{"compound": "CoPt2Ni3", "space_group": "P-3m1, no. 164", "method": "PBEsol+DMFT", "γ [mJ/(mol K²)]": 135.78}
{"compound": "Y3Mg3RhPtCu", "space_group": "P-6, no. 174", "method": "DFT-r2SCAN", "energy above the convex hull [meV per atom]": 1, "cohesive energy Ec [eV/atom]": 4.24, "N(EF) [per eV per atom]": 0.76, "γ_bare [mJ/(mol K²)]": 16.11, "density [g/cc]": 6.18, "spin-orbit-corrected formation energy per atom [eV/atom]": -0.622}
{"compound": "Cs2TlI4", "space_group": "I4/mmm, no. 139", "method": "r2SCAN+rVV10", "energy above the convex hull [meV per atom]": 49, "cohesive energy Ec [eV/atom]": 2.59, "N(EF) [per eV per atom]": 0.13, "γ_bare [mJ/(mol K²)]": 2.24, "density [g/cc]": 4.63, "spin-orbit-corrected formation energy per atom [eV/atom]": -1.184}
{"compound": "BaPbHf2O6", "space_group": "Imm2, no. 44", "method": "PET-OMAD-S (machine-learned potential)", "lowest q = 0 optical phonon frequency ν_opt (minus sign if imaginary) [1/cm]": 25.42, "average linear CTE at 300 K [ppm/K]": 3.730, "overall Grueneisen parameter (T = 300 K)": 0.654, "constant-pressure heat capacity at 300 K [J/(mol K)]": 210.7, "298.15 K entropy [J/(mol K)]": 278.0}
{"compound": "La4CSe2S", "space_group": "P2/m, no. 10", "method": "r2SCAN+rVV10", "energy above the convex hull [meV per atom]": 8, "cohesive energy Ec [eV/atom]": 5.98, "N(EF) [per eV per atom]": 0.34, "γ_bare [mJ/(mol K²)]": 6.40, "density [g/cc]": 6.12}
{"compound": "Cu2Cr3HfSe8", "space_group": "R-3m, no. 166", "method": "DFT-r2SCAN", "energy above the convex hull [meV per atom]": 6, "cohesive energy Ec [eV/atom]": 4.06, "N(EF) [per eV per atom]": 0.31, "γ_bare [mJ/(mol K²)]": 10.2, "density [g/cc]": 6.22, "spin-orbit-corrected formation energy per atom [eV/atom]": -0.858}
{"compound": "GaO", "space_group": "Pnnm, no. 58", "method": "r2SCAN+rVV10, quasi-harmonic to first order, at constant pressure, with the electrons' part, if any", "Cp(300 K) from r2SCAN [J/(mol K)]": 38.8}
{"compound": "YScNi2", "space_group": "P4/mmm, no. 123", "method": "DFT-r2SCAN", "energy above the convex hull [meV per atom]": 45, "cohesive energy Ec [eV/atom]": 4.74, "N(EF) [per eV per atom]": 0.66, "γ_bare [mJ/(mol K²)]": 6.20, "density [g/cc]": 6.03}
{"compound": "Ti3W", "space_group": "Fm-3m, no. 225", "method": "DFT-r2SCAN", "heat capacity at 50 K and constant volume [J/(mol K)]": 33.2, "heat capacity at 100 K and constant volume [J/(mol K)]": 66.8, "heat capacity at 200 K and constant volume [J/(mol K)]": 89.2, "heat capacity at 298 K and constant volume [J/(mol K)]": 94.8, "heat capacity at 600 K and constant volume [J/(mol K)]": 98.4, "heat capacity at 1000 K and constant volume [J/(mol K)]": 99.2}
{"compound": "melt-quenched amorphous Hf0.5Si0.23Lu0.14Al0.13O1.865", "method": "r2SCAN+rVV10", "remark": "a learned potential made the glass", "vibrational contribution to the entropy at 300 K [k_B per atom]": 2.23, "zero-point vibrational energy (ZPVE) [meV per atom]": 77.6}
{"compound": "Ag5Zn4Ga", "space_group": "P4/mmm, no. 123", "method": "DFT-r2SCAN", "energy above the convex hull [meV per atom]": 38, "cohesive energy Ec [eV/atom]": 2.31, "N(EF) [per eV per atom]": 0.23, "γ_bare [mJ/(mol K²)]": 5.4, "density [g/cc]": 9.16}
{"compound": "ZrTaSn", "space_group": "I4/mmm, no. 139", "method": "DFT-r2SCAN", "energy above the convex hull [meV per atom]": 23, "cohesive energy Ec [eV/atom]": 6.04, "N(EF) [per eV per atom]": 0.45, "γ_bare [mJ/(mol K²)]": 3.18, "density [g/cc]": 10.22, "spin-orbit-corrected formation energy per atom [eV/atom]": -0.404}
{"compound": "LaScGe", "space_group": "P4/nmm", "method": "DFT-r2SCAN", "energy above the convex hull [meV per atom]": 9, "cohesive energy Ec [eV/atom]": 4.77, "N(EF) [per eV per atom]": 0.59, "γ_bare [mJ/(mol K²)]": 4.20, "density [g/cc]": 5.47}
{"compound": "CsSnF3", "space_group": "Pnma", "method": "DFT-r2SCAN", "entropy of lattice vibrations at 50 K [J/(mol K)]": 37.5, "entropy of lattice vibrations at 100 K [J/(mol K)]": 84.0, "entropy of lattice vibrations at 200 K [J/(mol K)]": 150.0, "entropy of lattice vibrations at 298 K [J/(mol K)]": 194.5, "entropy of lattice vibrations at 600 K [J/(mol K)]": 278.0, "entropy of lattice vibrations at 1000 K [J/(mol K)]": 341.0}
{"compound": "Hf6PtZn5", "space_group": "Immm, no. 71", "method": "DFT-r2SCAN", "energy above the convex hull [meV per atom]": 71, "cohesive energy Ec [eV/atom]": 4.60, "N(EF) [per eV per atom]": 0.67, "γ_bare [mJ/(mol K²)]": 19.1, "density [g/cc]": 12.4, "spin-orbit-corrected formation energy per atom [eV/atom]": -0.340}
{"compound": "BaNiGa2 (11-20) surface", "space_group": "R-3m, no. 166", "system": "4.1 Å slab", "method": "PBEsol+DMFT", "γ [mJ/(mol K²)]": 9.048}
{"compound": "Hf12TiN7", "space_group": "R-3, no. 148", "method": "DFT-r2SCAN", "energy above the convex hull [meV per atom]": 114, "cohesive energy Ec [eV/atom]": 7.04, "N(EF) [per eV per atom]": 0.56, "γ_bare [mJ/(mol K²)]": 26.2, "density [g/cc]": 12.83, "spin-orbit-corrected formation energy per atom [eV/atom]": -1.318}
{"compound": "Ti3Zn2In", "space_group": "P4/mmm, no. 123", "method": "PBEsol+DMFT", "γ [mJ/(mol K²)]": 21.240}
{"compound": "Sr2PtGa3", "space_group": "P-6m2, no. 187", "method": "DFT-r2SCAN", "energy above the convex hull [meV per atom]": 21, "cohesive energy Ec [eV/atom]": 3.70, "N(EF) [per eV per atom]": 0.59, "γ_bare [mJ/(mol K²)]": 8.34, "density [g/cc]": 6.40, "spin-orbit-corrected formation energy per atom [eV/atom]": -0.727}
{"compound": "CdGePAs", "space_group": "I212121, no. 24", "method": "DFT-PBEsol", "lowest q = 0 optical phonon frequency ν_opt (minus sign if imaginary) [1/cm]": 48.89, "average linear CTE at 300 K [ppm/K]": 5.119, "overall Grueneisen parameter (T = 300 K)": 0.633, "constant-pressure heat capacity at 300 K [J/(mol K)]": 92.08, "298.15 K entropy [J/(mol K)]": 136.04}
{"compound": "Sc2NiSn", "space_group": "P21/m, no. 11", "method": "DFT-r2SCAN", "energy above the convex hull [meV per atom]": 66, "cohesive energy Ec [eV/atom]": 4.58, "N(EF) [per eV per atom]": 0.35, "γ_bare [mJ/(mol K²)]": 3.32, "density [g/cc]": 5.67, "spin-orbit-corrected formation energy per atom [eV/atom]": -0.592}
{"compound": "V2MnOs", "space_group": "P4/mmm", "method": "PBEsol+DMFT", "γ [mJ/(mol K²)]": 11.428}
{"compound": "Hf2FeCo6", "space_group": "C2/m", "system": "+2% biaxial strain in the (010) plane", "method": "PBEsol+DMFT", "γ [mJ/(mol K²)]": 109.71}
{"compound": "YSc3Pd2", "space_group": "Pmc21, no. 26", "method": "DFT-r2SCAN", "energy above the convex hull [meV per atom]": 17, "cohesive energy Ec [eV/atom]": 4.71, "N(EF) [per eV per atom]": 1.05, "γ_bare [mJ/(mol K²)]": 14.76, "density [g/cc]": 5.57}
{"compound": "ZrNbGa", "space_group": "P4/nmm", "method": "PBEsol+DMFT", "γ [mJ/(mol K²)]": 5.877}
{"compound": "KCaRu2O8", "space_group": "P-3m1, no. 164", "method": "DFT-r2SCAN", "energy above the convex hull [meV per atom]": 72, "cohesive energy Ec [eV/atom]": 4.64, "N(EF) [per eV per atom]": 0.72, "γ_bare [mJ/(mol K²)]": 20.3, "density [g/cc]": 3.03}
{"compound": "alpha-ZrSi", "space_group": "Pnma, no. 62", "expt.": "ZrSi (phase not stated): melting point = 2210 °C, or 2483 K (high-temperature phase)", "method": "PET-MAD, by thermodynamic integration", "uMLIP-predicted melting point [K]": 2677, "latent heat of fusion (universal MLIP) [kJ/mol]": 95.6, "relative volume change upon melting from a universal machine-learning interatomic potential [%]": 8.7}
{"compound": "VPd2Cu", "space_group": "I4/mmm, no. 139", "method": "DFT-r2SCAN", "energy above the convex hull [meV per atom]": 0.0, "cohesive energy Ec [eV/atom]": 4.43, "N(EF) [per eV per atom]": 0.51, "γ_bare [mJ/(mol K²)]": 4.76, "density [g/cc]": 9.87}
{"compound": "La2Cu2AsO2Se", "space_group": "P4mm, no. 99", "method": "DFT-r2SCAN", "energy above the convex hull [meV per atom]": 51, "cohesive energy Ec [eV/atom]": 5.41, "N(EF) [per eV per atom]": 0.21, "γ_bare [mJ/(mol K²)]": 3.92, "density [g/cc]": 6.71}
{"compound": "Mg16IrAl12", "space_group": "Cm, no. 8", "method": "DFT-r2SCAN", "energy above the convex hull [meV per atom]": 37, "cohesive energy Ec [eV/atom]": 2.76, "N(EF) [per eV per atom]": 0.34, "γ_bare [mJ/(mol K²)]": 23.2, "density [g/cc]": 2.70, "spin-orbit-corrected formation energy per atom [eV/atom]": -0.078}
{"compound": "LaCoZnGa2", "space_group": "I-4m2, no. 119", "method": "PBEsol+DMFT", "γ [mJ/(mol K²)]": 34.205}
{"compound": "Sc5IrGa2", "space_group": "I4/mcm", "method": "DFT-r2SCAN", "energy above the convex hull [meV per atom]": 78, "cohesive energy Ec [eV/atom]": 4.76, "N(EF) [per eV per atom]": 0.67, "γ_bare [mJ/(mol K²)]": 12.64, "density [g/cc]": 5.73, "spin-orbit-corrected formation energy per atom [eV/atom]": -0.647}